Computed values

Ca₄Pd₃Zn (I4/mcm) by DFT-r2SCAN -> ΔE_f -0.57 eV/atom